Calculated properties

formula	symmetry	case	theory	remark	result	experiment
Sr2Au3Al5	Ibam	-	r2SCAN	-	width of hyperbolic range 0.00 eV; mean interband ε2 from 800 to 2500 nm 33	-
SrLaNi8B2	P6/mmm	-	r2SCAN	-	states at the Fermi level 0.31 per eV per atom	-
LiAg2IrF8	P2/m	-	r2SCAN+rVV10 shifted to the HSE06 gap	-	refractive index at long wavelengths 2.94; electronic permittivity 8.66; refractive index at 589 nm 0.98; birefringence at long wavelengths 1.520; birefringence at 589 nm 0.634; onset of direct absorption at 1 per μm 0.67 eV	-
Y2Mg3Cu	P63/mmc	-	r2SCAN	-	colour CIELAB (L*) 76; colour CIELAB (a*) 10; colour CIELAB (b*) 2; colour CIELAB (C*) 10	-
SrFeOsO6	P312	-	PBEsol+U+SOC	doubtful: it includes the strain energy of another functional's geometry	energy of mixing from SrOs2O6 and SrFe2O6 in the P-31m structure -12.50 meV/atom	-
V3Mo2Rh	P4/mmm	(101) facet, 5.7 Å film	PBEsol	-	work function 3.9 eV	-
TaNb2Zn	P4/mmm	-	r2SCAN	-	bulk modulus 169 GPa	-
VGa	P4/mmm	-	r2SCAN	The state that began with all its spins parallel has lost its moments, and lies 93 meV per spin above this order in r2SCAN, which is far less than parallel spins do in the model. So its spins don't follow the model, and none of these values can be relied on	mean spins with what they induce (V) 1.82 μB	-
Bi5S8	F-43m	-	r2SCAN+rVV10	-	mean Bader charge (Bi) 1.37 e; mean Bader charge (S) -0.86 e	-
Ba5Se4Br	Immm	-	r2SCAN+rVV10	-	unscreened plasma energy of free electrons 2.58 eV; least unscreened plasma energy over polarisations 2.49 eV; lowest plasmon 1.24 eV; width of clear window above plasmon 2.01 eV; sunlight absorbed by an opaque piece 75 %; daylight through a 10 nm film 96 %	-
BiMg2VO6	Cmcm	-	r2SCAN	-	energy above hull 6 meV/atom; cohesive energy 5.22 eV/atom; density 5.07 g/cm³; formation energy with spin-orbit coupling -2.438 eV/atom	density = 5.093 g/cm³ (single crystal, calculated from X-ray cell, single-crystal X-ray diffraction)
BaEuZn2O2Se2	P3m1	-	r2SCAN	-	electrons per atom (filled shells, Zn 3d) 9.9; band centre from the Fermi level (filled shells, Zn 3d) -8.74 eV; electrons per atom (filled shells, O 2p) 5.1; band centre from the Fermi level (filled shells, O 2p) -4.67 eV; electrons per atom (filled shells, Se 4p) 5.1; band centre from the Fermi level (filled shells, Se 4p) -4.88 eV	-